Q: What does DFT (r2SCAN) give for Rh₅GaB₂ [Immm]?
A: The quadrupole coupling size (B) is 0.360 MHz and the highest NQR line (B) is 0.180 MHz.

Task: estimate the r²SCAN+rVV10 result for KSr₂LaTe₄ [P2/m].
Answer: electron mass (along b) 0.33 m_e, electron mass (along [101]) 0.34 m_e and electron mass (along [10−1]) 4.1 m_e

Q: What does DFT (r2SCAN) give for Ba₂SrPd₄Sn₃ [P-4m2]?
A: The interband ε2 (3 eV) is 9.0 and the interband ε2 (5 eV) is 5.3.

Task: estimate the r²SCAN+rVV10 result for GeAs₄STe₆ [P-3m1].
Answer: electron effective mass 0.19 m_e

Q: What does DFT (r2SCAN) give for Sc₃BSb [Pm-3m]?
A: The field gradient Vzz (Sc) is -12.5 ×10²¹ V/m², the field gradient's asymmetry (Sc) is 0.00, the quadrupole coupling size (Sc) is 66.5 MHz, the highest NQR line (Sc) is 14.2 MHz, the field gradient Vzz (B) is 0.00 ×10²¹ V/m² and the field gradient Vzz (Sb) is 0.00 ×10²¹ V/m².

Q: What does MACE-MPA-0 (machine-learned potential) give for P₄N₆O [Pnnm]?
A: The formation energy is -0.63 eV/atom.

Q: What does r²SCAN+rVV10 give for PtAlTe₄ [C2/m]?
A: The band centre from the Fermi level (filled shells, Te 5p) is -3.01 eV.

Q: What does DFT (r2SCAN) give for Sr₃Pt₂Au₂Ge₄ [Immm]?
A: The unscreened plasma energy of free electrons is 3.91 eV, the least unscreened plasma energy over polarisations is 2.05 eV, the lowest plasmon is 12.82 eV, the plasmonic quality −ε1/ε2 at 633 nm is 0.42, the sunlight absorbed by an opaque piece is 45 % and the daylight through a 10 nm film is 41 %.

Q: What does hybrid DFT (HSE06) give for BaAuGaGe₂ [I-4m2]?
A: The calculated band gap is 0.00 eV.

Task: estimate the DFT (r2SCAN) result for Sc₃FeGa₃Sn₂ [P-62m].
Answer: sizes of spin moments (with spin-orbit coupling, Fe) 1.46 μB

Q: What does revTPSS give for Ra₂ZnSO₆ [Fm-3m]?
A: The density of states within about 0.2 eV of the Fermi level is 0.400 states/eV per atom.

Q: What does DFT (r2SCAN) give for Ca₂AuZn₃Ge₄ [P-4m2]?
A: The colour CIELAB (L*) is 75, the colour CIELAB (a*) is 3, the colour CIELAB (b*) is -4 and the colour CIELAB (C*) is 5.